Calculated properties

crystal	space group	theory	result
tetragonal magnesium cadmium sulfide (MgCdS2)	No. 123	r2SCAN	unit cell volume 76.56 Å³; number of formula units Z 1
monoclinic La5Ni2Cu5 intermetallic	No. 12	r2SCAN	unit cell volume 538.8 Å³; number of atoms in the cell 24
hexagonal Hf3Sb2S3	No. 189	MACE-MPA-0 (machine-learned potential)	unit cell volume (8 atoms) 179.7 Å³
trigonal BaAl2Ge2O8	No. 147	PBEsol	unit cell volume 202.5 Å³; number of formula units Z 1; volume per atom 15.58 Å³